First-principles data

Q: What does rev-vdW-DF2 give for TiMoS4 (space group P-6m2)?
A: The volume of the conventional unit cell (6 atoms) is 110.0 Å³.